Calculated properties

Q: What does r²SCAN+U give for Mg2Ni3O8 [C2/m, No. 12]?
A: The magnetic moment is 0.0 μB per atom.

Q: What does r²SCAN+U give for Li2UMoO6 [P1]?
A: The magnetic moment is 0.0 μB per atom.